First-principles data

## tetragonal PbS2 (space group I4/mcm, #140)
SCAN+rVV10 results
unit cell volume (Z = 4): 280.5 Å³

## monoclinic V3TiO9 (space group Cc, #9)
r²SCAN+U results
volume of the conventional unit cell (Z = 4): 802.4 Å³
volume per atom: 15.43 Å³

## orthorhombic TiBaSe3 (space group C2221, #20)
r²SCAN+rVV10 results
volume of the conventional unit cell: 516.2 Å³
number of formula units Z: 4

## Co2Mn5S8 (space group Cm)
r2SCAN results
volume of the unit cell (Z = 2): 620.4 Å³
volume per atom: 20.68 Å³

## orthorhombic PaO2I (space group Cmcm, #63)
r²SCAN+rVV10 results
volume of the conventional unit cell: 377.0 Å³
number of atoms in the cell: 16
volume per atom: 23.56 Å³

## orthorhombic CoMn (space group Pnma, #62)
HSE06 results
unit cell volume: 78.87 Å³
number of formula units Z: 4

## trigonal Sn2SrSi2 (space group P-3m1, #164)
PBE results
unit-cell volume: 136.6 Å³
number of atoms in the cell: 5
volume per atom: 27.32 Å³

## cubic Mg3SrO4 (space group Pm-3m, #221)
PBEsol results
cell volume: 94.95 Å³
number of atoms in the cell: 8